Simulation summary

HSE06 hybrid DFT gives tetragonal Al2 Cu1 Li1 S4 in P$\bar{4}$m2 a cell volume V of 152.5 Å³, a number of formula units Z of 1 and a volume per atom of 19.06 Å³.